Simulation summary

Mo2WAl3O12 (C2/m)
functional: PBEsol+DMFT
electronic heat capacity coefficient γ: 25.58 mJ/(mol K²)

Ba7Ru4O15Cl2 (R-3m)
functional: r2SCAN
energy above hull: 0.0 meV/atom
cohesive energy: 5.31 eV/atom
states at Fermi level: 0.08 per eV per atom
unenhanced Sommerfeld coefficient: 5.3 mJ/(mol K²)
density: 5.51 g/cm³

GaAl₂Te₃ (C2/m)
functional: first-order quasi-harmonic phonons in HSE06+D3 (with r²SCAN's k-mesh correction)
remark: relaxed again to an a axis 10% shorter than its try's
mean linear thermal expansion at 300 K by HSE06: 9.1 10⁻⁶/K
mean Grüneisen parameter at 300 K by HSE06: 0.52
heat capacity at constant pressure at 300 K by HSE06: 139.2 J/(mol K)
thermal pressure coefficient at 300 K by HSE06: 0.68 MPa/K

Mg16GaAl12 (I-43m)
functional: r2SCAN
energy above hull: 31 meV/atom
cohesive energy: 2.53 eV/atom
states at Fermi level: 0.33 per eV per atom
unenhanced Sommerfeld coefficient: 22.6 mJ/(mol K²)
density: 2.27 g/cm³